Computed values

In6GaAs2Sb5 [Cm], neutral Sb-on-As antisite (Sb(As)) (next to 1 Ga and 3 In), 42-atom simulation cell, with respect to the elemental phases | AM05 (remark: doubtful: it includes the strain energy of another functional's geometry) | defect formation enthalpy ΔHf 0.2 eV
Ca2Pt2Pd2P3 [I-4m2], neutral Ca-on-Pt antisite, 36-atom cell, from the pure elements | OFR2 (remark: doubtful: it includes the strain energy of another functional's geometry) | defect formation enthalpy ΔHf 0.9 eV
HgGa4As4Se [R3m], neutral vacancy on the Se sublattice (V(Se)), selenium chemical potential at its upper limit | r2SCAN+rVV10 | defect formation enthalpy ΔHf 1.5 eV
BaAgP3O9 [P212121], neutral vacancy on the P sublattice (V(P)), under P-rich growth conditions, 4a site at x = 0.11, y = 0.65, z = 0.64 | r²SCAN | defect formation enthalpy ΔHf 9.5 eV
Ru4Rh5 [I4/mmm], neutral O at an interstitial site (O(i)), supercell size: 27 atoms, chemical potential limit: Rh-rich | MS2 (remark: doubtful: it includes the strain energy of another functional's geometry) | defect formation enthalpy ΔHf 1.3 eV
V2SiO4 [Pnma], neutral vacancy on the O sublattice (v(O)), Wyckoff position 4c at (0.05, 0.25, 0.71), O-rich limit | r2SCAN+U | defect formation enthalpy ΔHf 5.9 eV
Ag2Cr2TiSe6 [P-31m], neutral vacancy on the Ti sublattice (V(Ti)), titanium chemical potential at its upper limit | r²SCAN | defect formation enthalpy ΔHf 5.0 eV
BiAsTeSe2 [R3m], neutral vacancy on the As sublattice (V(As)), arsenic chemical potential at its upper limit | r2SCAN+rVV10 | defect formation enthalpy ΔHf 1.4 eV
Lu2V2O7 [P-1], neutral vacancy on the vanadium sublattice (v(V)), vanadium chemical potential at its upper limit | r2SCAN+U | defect formation enthalpy ΔHf 5.5 eV
SrTiO3 [Imma], neutral Ti vacancy, Ti-rich | r²SCAN | defect formation enthalpy ΔHf 14.2 eV
Cu4Te2S [P21/m], neutral N at an interstitial site (N(i)), 28-atom simulation cell, with respect to the elemental phases | AM05 (remark: doubtful: it includes the strain energy of another functional's geometry) | defect formation enthalpy ΔHf 1.5 eV
PtSiSb [Pbca], neutral Pt-on-Si antisite (Pt(Si)), 24-atom simulation cell, with respect to the elemental phases | r²SCAN | defect formation enthalpy ΔHf 1.9 eV
Li2HgSiSe4 [I-42m], neutral vacancy on the Li sublattice (V(Li)), 32-atom simulation cell, with respect to the elemental phases | TM (remark: doubtful: it includes the strain energy of another functional's geometry) | defect formation enthalpy ΔHf 3.1 eV
Ti6GaSn2 [P31m], neutral C at an interstitial site (C(i)), 27-atom simulation cell, with respect to the elemental phases | GGA-PBEsol | defect formation enthalpy ΔHf -0.5 eV
YCrTeO6 [P-31c], neutral vacancy on the Cr sublattice (V(Cr)), chromium chemical potential at its upper limit | r2SCAN+U | defect formation enthalpy ΔHf 8.9 eV
α-Ti3SiC2, neutral vacancy on the Si sublattice (V(Si)), silicon chemical potential at its upper limit | r²SCAN | defect formation enthalpy ΔHf 2.0 eV